DFT results

r²SCAN+U predicts that triclinic C₂MnO₆Rb (P-1, No. 2) has an O 2p orbital occupancy per atom of 4.8 and a barycentre of the filled part of the O 2p band referenced to the valence band edge Ev of -3.66 eV. r²SCAN+U predicts that monoclinic EuNpO₄ (C2/c, No. 15) has a Np 5f orbital occupancy per atom of 3.6, a barycentre of the filled part of the Np 5f band referenced to the valence band edge Ev of -1.50 eV, an O 2p orbital occupancy per atom of 4.6 and a barycentre of the filled part of the O 2p band referenced to the valence band edge Ev of -2.91 eV.